Simulation summary

β-Nb$_2$C in P$\bar{3}$1m, trigonal; PBEsol; resistivity from phonons at 300 K (in the basal plane) 37.78 μΩ cm; resistivity from phonons at 300 K (along c) 29.10 μΩ cm; electron-phonon coupling constant λ 0.291; electrons' mean free path at 300 K 6.399 nm; vs expt.: Nb2C (hcp, P63/mmc): resistivity 65 μΩ cm (298 K)
cubic NbRhIrZn in F$\bar{4}$3m, cubic; r²SCAN; interband ε2 (3 eV) 33; interband ε2 (5 eV) 12
Ag3GaAl in Cmcm; r²SCAN; states at the Fermi level per eV per atom of its element (Ag 4d) 0.046; states at the Fermi level per eV per atom of its element (Ga 4s) 0.11; states at the Fermi level per eV per atom of its element (Ga 4p) 0.32; states at the Fermi level per eV per atom of its element (Al 3p) 0.32
cubic Lu$_4$Rh$_7$Ge$_6$ in Im$\bar{3}$m, cubic; r²SCAN; interband ε2 (3 eV) 16; interband ε2 (5 eV) 8.9
orthorhombic Ti$_3$IrN (1 1 0) surface in Cmcm, orthorhombic; PBEsol; work function 3.49 eV
hexagonal Ba$_5$V$_3$O$_{12}$F in P6$_3$/m, hexagonal; r²SCAN; bulk over shear modulus 2.34; longitudinal sound speed 4.69 km/s; transverse sound speed 2.45 km/s; mean sound speed 2.74 km/s; Debye temperature 312 K; minimum lattice thermal conductivity 0.78 W/(m K)
monoclinic BaGdF$_5$ in C2/c, monoclinic; HSE06; calculated band gap 9.28 eV
orthorhombic BaGa$_2$ in Imma, orthorhombic; r²SCAN; shear modulus 28.9 GPa; Young's modulus 69.1 GPa; Poisson ratio 0.20; density 5.93 g/cm³; hydrostatic bulk modulus 37.1 GPa; universal anisotropy index 0.77